a learned potential, harmonic, on a structure that the potential relaxed and DFT didn't gives Be2Ta2Ge in #127 (element: Ge) a lowest optical phonon at Γ (negative if imaginary) by a learned potential of -47 cm⁻¹, a highest phonon at Γ without the LO shift by a learned potential of 744 cm⁻¹, a lowest phonon among the waves that double the cell (negative if imaginary) by a learned potential of 37 cm⁻¹, a most imaginary phonon (negative, or 0 if there is none) by a learned potential of -47 cm⁻¹ and a top of the phonon spectrum by a learned potential of 744 cm⁻¹.